First-principles data

Q: What does LDA give for Heusler ScCu$_{2}$Ga (Fm$\bar{3}$m, no. 225)?
A: The bulk elastic modulus is 134 GPa.

Q: What does r²SCAN give for KTa(BO$_{3}$)$_{2}$ (R$\bar{3}$, no. 148)?
A: The bulk elastic modulus is 59 GPa.

Q: What does PBE give for ZrTi$_{3}$Ni$_{4}$Sn$_{4}$ (P$\bar{4}$3m, no. 215)?
A: The bulk elastic modulus is 125 GPa.

Q: What does PET-OMAD-S (machine-learned potential) give for Mg$_{4}$SiGe (P4/mmm, no. 123)?
A: The bulk elastic modulus is 51 GPa.

Q: What does r2SCAN+rVV10 give for K$_{3}$BiBr$_{6}$ (P2$_{1}$/c, no. 14)?
A: The bulk elastic modulus is 15 GPa.

Task: estimate the r²SCAN result for NbV$_{2}$ (Fd$\bar{3}$m, no. 227).
Answer: bulk elastic modulus 194 GPa

Q: What does PBEsol give for TaSiC$_{2}$ (P3m1, no. 156)?
A: The bulk elastic modulus is 208 GPa.

Task: estimate the PET-OMAD-S (machine-learned potential) result for Sr$_{3}$SnTe$_{4}$ (Pm$\bar{3}$m, no. 221).
Answer: bulk elastic modulus 37 GPa

Task: estimate the PBEsol result for LuAu2 (I4/mmm).
Answer: bulk elastic modulus 127 GPa

Q: What does r²SCAN give for Heusler Co$_{2}$ZrAl?
A: The bulk elastic modulus is 150 GPa.

Task: estimate the r²SCAN result for IrInSn (F$\bar{4}$3m, no. 216).
Answer: bulk elastic modulus 127 GPa

Task: estimate the PET-OMAD-S (machine-learned potential) result for ScAlN$_{2}$ (R3m, no. 160).
Answer: bulk elastic modulus 163 GPa

Task: estimate the PBEsol result for GaAl$_{2}$N$_{3}$ (I4/mmm, no. 139) (-0.75% (100) biaxial strain).
Answer: bulk elastic modulus 267 GPa

Q: What does r2SCAN+U give for FeTiO3 (Cc)?
A: The bulk elastic modulus is 180 GPa.
Experimentally, FeTiO3 (ilmenite, R-3) has a bulk modulus of 170 GPa (refined with K' = 8).

Q: What does PBE give for RhPt$_{4}$Al$_{3}$ (Pbam, no. 55)?
A: The bulk elastic modulus is 201 GPa.

Task: estimate the PBEsol result for TaTiAl$_{6}$ (Cmmm, no. 65).
Answer: bulk elastic modulus 126 GPa